First-principles data

According to DFT (r2SCAN), Li2PdF6 (space group P42/mnm, #136) has an average longitudinal optical (LO) phonon energy of 62 meV.

At the r²SCAN+U level, LaMnO4 (space group I41/amd) shows a C11 of 180 GPa, a C12 of 41.3 GPa, a C13 of 80.4 GPa, a C33 of 292 GPa, a C44 of 35.8 GPa and a C66 of 5.6 GPa.

According to r²SCAN with HSE06 band edges, Zr on the La site (ZrLa) in layered perovskite BaLa2In2O7 (defect formation energy minimized over growth conditions) has a midgap formation energy of 1.12 eV.

According to DFT (r2SCAN), RbPTeO5 (space group P-1, #2) has a Rb 4p orbital occupancy per atom of 6.0, an occupied Rb 4p band center relative to the valence band maximum of -8.36 eV, a P 3p orbital occupancy per atom of 1.1, an occupied P 3p band center relative to the valence band maximum of -4.96 eV, a Te 5s orbital occupancy per atom of 1.5 and an occupied Te 5s band center relative to the valence band maximum of -8.20 eV.